compound	symmetry	functional	theoretical onset above band gap [eV]	onset of direct absorption at 10 per μm [eV]	direct absorption at 589 nm [per μm]	efficiency of an ideal solar cell 0.5 μm thick by direct absorption [%]
orthorhombic KNa2Sn2Cl7	Imm2	r²SCAN+rVV10 shifted to the HSE06 gap	0.00	3.02	0.00	12.5
tetragonal Gd2Cu2O2SeS	P4mm	r²SCAN shifted to the HSE06 gap	0.13	3.30	0.00	9.5
rhombohedral Cr2S3	R-3	r²SCAN shifted to the HSE06 gap	0.07	1.96	16	31.1
Rb2Ag2PaTe4	C2/m	r²SCAN+rVV10 shifted to the HSE06 gap	0.69	2.67	1.7	17.5
monoclinic CdOH	C2/m	r²SCAN+rVV10 shifted to the HSE06 gap	1.85	3.25	0.00	1.6
orthorhombic K2NiVS4	Fddd	r²SCAN shifted to the HSE06 gap	0.09	2.09	13	18.6
hexagonal TiH2Br3	P6_3/mmc	r²SCAN+U+rVV10 shifted to the HSE06 gap	1.19	3.76	0.00	4.2
monoclinic KOsBr6	C2/c	r²SCAN+rVV10 shifted to the HSE06 gap	0.07	1.86	31	28.2